DFT results

When a (100) slab of cubic double perovskite Sr2AlSbO6 (terminated by Sr2O2 over AlSbO4, from the bulk band edges) is calculated with HSE06 hybrid DFT, the E_vac − E_CBM is 0.7 eV.